Simulation summary

* Y2TaNbO8 (C2): PBEsol longitudinal speed of sound in a polycrystal 6.241 km/s, transverse speed of sound in a polycrystal 3.334 km/s, elastic Debye temperature 483.3 K
* Nb3Pd (Pm-3n): PET-OMat-S (machine-learned potential) longitudinal speed of sound in a polycrystal 5.205 km/s, transverse speed of sound in a polycrystal 2.483 km/s, elastic Debye temperature 319.7 K
* Sr2La2Ag2Se3S3 (Cm): PBEsol longitudinal speed of sound in a polycrystal 3.865 km/s, transverse speed of sound in a polycrystal 2.065 km/s, elastic Debye temperature 233.5 K
* LiZrNiIn (P-43m): PBEsol longitudinal speed of sound in a polycrystal 4.704 km/s, transverse speed of sound in a polycrystal 2.578 km/s, elastic Debye temperature 337.6 K
* Nb2Ti2CN (Pm): PBEsol (remark: doubtful: it relaxed to a cell whose proportions differ from the given one's by over 8%) longitudinal speed of sound in a polycrystal 7.429 km/s, transverse speed of sound in a polycrystal 4.023 km/s, elastic Debye temperature 568.8 K
* PdAu2In (I-4m2): PBEsol longitudinal speed of sound in a polycrystal 3.577 km/s, transverse speed of sound in a polycrystal 1.350 km/s, elastic Debye temperature 177.2 K
* HfTiZn4 (Pmmm): PBEsol longitudinal speed of sound in a polycrystal 4.948 km/s, transverse speed of sound in a polycrystal 2.859 km/s, elastic Debye temperature 379.5 K
* V3Pd6Zn2Cd (Cmmm): PBEsol longitudinal speed of sound in a polycrystal 5.337 km/s, transverse speed of sound in a polycrystal 2.797 km/s, elastic Debye temperature 385.1 K
* GaAl4P5 (Imm2): PBEsol longitudinal speed of sound in a polycrystal 7.424 km/s, transverse speed of sound in a polycrystal 4.165 km/s, elastic Debye temperature 505.1 K
* SrTiIrGa (F-43m): SevenNet-l3i5 (machine-learned potential) longitudinal speed of sound in a polycrystal 4.176 km/s, transverse speed of sound in a polycrystal 1.852 km/s, elastic Debye temperature 238.4 K
* Al5GaNP3As2 (Pm): GFN1-xTB (tight binding) longitudinal speed of sound in a polycrystal 5.962 km/s, transverse speed of sound in a polycrystal 3.222 km/s, elastic Debye temperature 394.3 K
* ScAgZn2 (Fm-3m): SevenNet-l3i5 (machine-learned potential) longitudinal speed of sound in a polycrystal 3.905 km/s, transverse speed of sound in a polycrystal 1.539 km/s, elastic Debye temperature 201.9 K
* Mg2Sc6NO (Fm-3m): SevenNet-0 (machine-learned potential) longitudinal speed of sound in a polycrystal 6.961 km/s, transverse speed of sound in a polycrystal 3.645 km/s, elastic Debye temperature 462.3 K
* Mg2Cd2SeS3 (Pmm2): PBEsol longitudinal speed of sound in a polycrystal 5.253 km/s, transverse speed of sound in a polycrystal 2.953 km/s, elastic Debye temperature 364.7 K
* Ta2Nb2CN (Pm): PBEsol longitudinal speed of sound in a polycrystal 6.132 km/s, transverse speed of sound in a polycrystal 3.388 km/s, elastic Debye temperature 471.8 K
* IrPTe (P213): PET-OMAD-S (machine-learned potential) longitudinal speed of sound in a polycrystal 5.229 km/s, transverse speed of sound in a polycrystal 3.028 km/s, elastic Debye temperature 379.6 K